Computed values

ordered Ga0.5Al0.5P [Pmm2] by PET-MAD-S 1.6 (machine-learned potential) => ΔE_f -0.63 eV per atom
RuFeV6 [Cmmm] by DFT (r2SCAN) => interband contribution to ε_2 at 3 eV 27, interband contribution to ε_2 at 5 eV 11
6H-AlCaSi by DFT (r2SCAN) => shear modulus μ 43.2 GPa, Young's modulus 105 GPa, lateral contraction ratio ν 0.21, theoretical density 2.36 g/cm³, bulk modulus (K) 54.1 GPa, universal anisotropic index 0.43
SrHgZn2F8 [I-4] by hybrid DFT (HSE06) => calculated VBM–CBM gap 5.16 eV
SnCu2Te3 [Imm2] by r2SCAN + SOC (remark: The undoped crystal's own electrons and holes change the coefficient by 10 μV/K or more up to 10²⁰ per cm³ at 300 K, up to 10²⁰ at 600 K and up to 10²¹ at 900 K, and the second set's often at heavier doping and lower temperature too. Those values, of which some even have their sign reversed, hang on the overlap, and on giving electrons and holes the same relaxation time. r2SCAN can close a real gap. HSE06 gives these bands no gap) => ratio of a-axis electrical conductivity to relaxation time at room temperature without doping 24 ×10¹⁸ per Ω m s, ratio of a-axis electrical conductivity to relaxation time at 600 K without doping 28 ×10¹⁸ per Ω m s, ratio of a-axis electrical conductivity to relaxation time at 900 K without doping 34 ×10¹⁸ per Ω m s, conductivity-to-relaxation-time ratio (undoped, b direction, 300 K) 12 ×10¹⁸ per Ω m s, conductivity-to-relaxation-time ratio (undoped, b direction, 600 K) 14 ×10¹⁸ per Ω m s, conductivity-to-relaxation-time ratio (undoped, b direction, 900 K) 17 ×10¹⁸ per Ω m s
Na8Si7O18 [R-3m] by DFT (r2SCAN) => distance to the convex hull 30 meV per atom, atomisation energy per atom 5.47 eV per atom, theoretical density 3.02 g/cm³
AlKTe2 [I4/mcm], at T = 300 K by r2SCAN+rVV10 => median velocity of phonons carrying heat along the best-conducting direction 1.5 km/s, median τ of heat-carrying phonons along the κ_max direction 8.4 ps
luzonite-type InGa3P4 [P-43m] by hybrid DFT (HSE06) => calculated min. direct gap 2.09 eV, calculated band gap with SOC 2.05 eV
MoSr3O6 [C2/m], mobile holes (h⁺) by HSE06 + SOC => thermopower S with 1e+18 carriers/cm³ at room temperature 646 μV K⁻¹, thermopower S with 1e+19 carriers/cm³ at room temperature 449 μV K⁻¹, thermopower S with 1e+20 carriers/cm³ at room temperature 263 μV K⁻¹, thermopower S with 1e+21 carriers/cm³ at room temperature 139 μV K⁻¹
ordered SnBiTe1.5Se1.5 [Pm], 1/1 superlattice by rSCAN => near-Fermi-level density of states (DOS, window half-width ≈ 0.4 eV) 0.375 states/eV per atom
Ca2BN2H [Pnma] by DFT (r2SCAN) => absolute value of the nuclear quadrupole coupling constant of hydrogen 0.0021 MHz, position of the highest-frequency peak in the hydrogen NQR spectrum 0.002 MHz
interface between Pb(111) and CoSi2(111) by r2SCAN+rVV10 => interface separation energy 1.67 J/m^2, work of adhesion W_ad (at most 2γ_metal) 0.93 J/m^2, angle of contact 0 degrees, equilibrium interface separation d_eq 2.67 Å
Sr2AgUS5 [Cmc21] by r2SCAN+rVV10 => electron band mass 10.00 m₀
double perovskite TaNdSr2O6, W_Ta by hybrid DFT (HSE06) (remark: 4f levels left out) => charge-state transition level (0/+1) referenced to the VBM 3.87 eV, charge-state transition level (0/+1) under the CBM 1.41 eV, charge-state transition level (-1/0) referenced to the VBM 4.35 eV, charge-state transition level (-1/0) under the CBM 0.93 eV, charge-state transition level (-2/-1) referenced to the VBM 4.96 eV, charge-state transition level (-2/-1) under the CBM 0.31 eV
BeHg3Se4 [I-42m] by hybrid DFT (HSE06) => calculated VBM–CBM gap 0.80 eV
PdHg2Rb2Br2Cl6 [C2/m] by r2SCAN+rVV10 => calculated min. direct gap 2.01 eV, calculated band gap with SOC 1.92 eV
Sn2AuBa6 [P2_1/c] by DFT (r2SCAN) => calculated VBM–CBM gap 0.00 eV
V2O5 [P2_1/m] by hybrid DFT (HSE06) => calculated monolayer band gap 3.02 eV
Cu3BaO4 [Cmmm] by DFT (r2SCAN) => Cu–O nearest-neighbor distance 1.91 Å, Ba–O nearest-neighbor distance 2.81 Å
InFe4Y [F-43m] by r2SCAN + SOC => yttrium orbital moment m_orb for S ∥ a -0.005 Bohr magnetons, iron orbital moment m_orb for S ∥ a 0.043 Bohr magnetons
SnGa4Sb2Se [I-42m], mobile holes (h⁺) by HSE06 + SOC => peak τ-scaled power factor σS²/τ at room temperature under the constraint abs(S) ≥ 100 μV K⁻¹ 4.8 ×10¹⁰ W/(m K² s), peak τ-scaled power factor σS²/τ at 600 K under the constraint abs(S) ≥ 100 μV K⁻¹ 21 ×10¹⁰ W/(m K² s)
Ba4AsI2Cl [P2/m] by r2SCAN+rVV10 => absorption cross section per unit volume of a small sphere in water from 400 to 700 nm 11 μm²/μm³, absorption cross section per unit volume of a small sphere in water from 700 to 1350 nm 32 μm²/μm³
C7H7MgNO6 [C2/c], mobile electrons by HSE06 + SOC => thermopower S with 1e+18 carriers/cm³ at 600 K -755 μV K⁻¹, thermopower S with 1e+19 carriers/cm³ at 600 K -557 μV K⁻¹, thermopower S with 1e+20 carriers/cm³ at 600 K -359 μV K⁻¹, thermopower S with 1e+21 carriers/cm³ at 600 K -167 μV K⁻¹
HfPt9In2 [P4/mmm] by DFT (r2SCAN) => N(E_F) including spin-orbit coupling 0.53 per eV per atom